## VS in #62, -1% biaxial strain parallel to (001)
PBEsol+DMFT results
electronic heat capacity coefficient γ: 6.840 mJ/(mol K²)

## Ni2Mn3CoFe2 in #160
PBEsol+DMFT results
electronic heat capacity coefficient γ: 60.960 mJ/(mol K²)

## Ni4Au3In3 in P2/m
PBEsol+DMFT results
electronic heat capacity coefficient γ: 16.57 mJ/(mol K²)

## RhCoAs2(010) surface in #11, 3.5 Å thin film
PBEsol+DMFT results
electronic heat capacity coefficient γ: 11.056 mJ/(mol K²)